PBEsol gives Zr2Fe [I4/mcm] a volume of the conventional unit cell of 215.4 Å³, a number of formula units Z of 4 and a volume per atom of 17.95 Å³.

PET-OMat-S (machine-learned potential) predicts that RuNbB [#189] has a unit cell volume of 112.0 Å³ and a number of formula units Z of 3.

r²SCAN+D3(BJ)-ATM+SOC predicts that Nb4CN2 [I-4m2] has a unit cell volume (Z = 2) of 168.7 Å³ and a volume per atom of 12.05 Å³.

PBEsol predicts that LiCsS [#194] has a cell volume of 161.9 Å³, a number of atoms in the cell of 6 and a volume per atom of 26.98 Å³.

PBEsol predicts that MnCo3 [P4/mmm] has a unit cell volume of 43.98 Å³ and a number of formula units Z of 1.

PBEsol predicts that PdRa₂O₃ [#71] has a conventional cell volume (Z = 2) of 219.3 Å³.

r²SCAN+rVV10 gives MnOF [Cmmm] a cell volume V (Z = 4) of 130.9 Å³.

PBE gives Pb₂Ni₃Si₃P₆ [#217] a cell volume of 985.6 Å³ and a number of formula units Z of 4.

r²SCAN gives KNaNb2O6 [Pm] a unit cell volume (10 atoms) of 127.3 Å³.

HSEsol gives Sc₁₆Sr₇TeSe₃₂ [#2] a cell volume of 1480 Å³ and a number of atoms in the cell of 56.

r²SCAN+D3(BJ)-ATM gives YPd2Ga [Pnma] a volume of the unit cell of 288.3 Å³ and a number of formula units Z of 4.

PET-OMat-S (machine-learned potential) predicts that MnS [Cmc21] has a volume of the conventional unit cell of 180.7 Å³ and a number of formula units Z of 4.

LDA gives GaAgSeS [#24] a cell volume of 352.1 Å³ and a number of formula units Z of 4.

PET-OMAD-S (machine-learned potential) predicts that MoZr₄N₅ [#166] has a unit cell volume (hexagonal axes, 30 atoms) of 340.9 Å³.

r²SCAN gives Al₂OsRu [#225] a unit cell volume of 213.9 Å³ and a number of formula units Z of 4.

r²SCAN+rVV10 predicts that HfSnO₃ [#148] has a unit cell volume (hexagonal axes, Z = 6) of 505.6 Å³ and a volume per atom of 16.85 Å³.

r²SCAN+U+rVV10 predicts that CsNi₂SiO₇As [#148] has a unit cell volume (hexagonal axes) of 923.0 Å³ and a number of formula units Z of 6.

MACE-MPA-0 (machine-learned potential) predicts that Sn₂CaSrO₆ [#123] has a unit-cell volume (10 atoms) of 136.7 Å³.

PBEsol predicts that AlAg [#198] has a cell volume V of 130.9 Å³ and a number of formula units Z of 4.

HSE06 predicts that Be₂Si₉S₂₀ [#111] has a unit cell volume (Z = 1) of 730.1 Å³ and a volume per atom of 23.55 Å³.

r²SCAN gives Al₄NiTbGe₂ [#166] a unit cell volume (hexagonal axes, Z = 3) of 442.6 Å³.

rSCAN gives MgHfRuAu [F-43m] a cell volume V (16 atoms) of 273.1 Å³.

r²SCAN gives KAgHfF6 [P312] a unit cell volume of 164.9 Å³, a number of formula units Z of 1 and a volume per atom of 18.32 Å³.

r²SCAN gives PdZrP [#189] a conventional cell volume (Z = 3) of 144.4 Å³.

MACE-MPA-0 (machine-learned potential) predicts that ThCr2Si2-type Co₂SrSi₂ [#139] has a conventional cell volume of 168.0 Å³, a number of atoms in the cell of 10 and a volume per atom of 16.80 Å³.

Stillinger-Weber (force field) predicts that CdHgZn2Te4 [Cm] has a unit cell volume of 495.6 Å³ and a number of atoms in the cell of 16.

r²SCAN predicts that Ni₂W [#71] has a unit cell volume (Z = 2) of 72.65 Å³.

r²SCAN+U gives V₂BiNaO₆ [#107] a cell volume V (Z = 2) of 256.8 Å³ and a volume per atom of 12.84 Å³.

MACE-MPA-0 (machine-learned potential) gives BaRuNiO6 [P312] a conventional cell volume of 136.1 Å³, a number of formula units Z of 1 and a volume per atom of 15.13 Å³.

r²SCAN gives PtPdAgF₆ [#102] a conventional cell volume of 268.4 Å³, a number of atoms in the cell of 18 and a volume per atom of 14.91 Å³.

MACE-MPA-0 (machine-learned potential) predicts that Mn₂LiNaTe₄ [#6] has a volume of the unit cell of 241.1 Å³, a number of atoms in the cell of 8 and a volume per atom of 30.13 Å³.

r²SCAN predicts that PbK₂F₆ [#225] has a unit-cell volume (36 atoms) of 618.7 Å³.